DFT results

a-Ta₂₈.₅₇O₇₁.₄₃ (at.%), Mg substitutional on Ta (Mg_Ta), arithmetic mean over sites | DFT-HSE06 (remark: this method failed its lab check; a learned potential made the glass) | ε(−/2−) − Ev: 2.46 eV | Ec − ε(−/2−): 2.42 eV | ε(2−/3−) − Ev: 1.60 eV | Ec − ε(2−/3−): 3.28 eV | ε(−/3−) − Ev: 2.03 eV | Ec − ε(−/3−): 2.85 eV
Sr2NbN3 (C2/c), Sr vacancy, site 8f at 0.24 0.2 0.86 | r2SCAN with HSE06 band edges (remark: further charges may be stable) | ε(0/2−) − Ev: 1.13 eV | Ec − ε(0/2−): 2.23 eV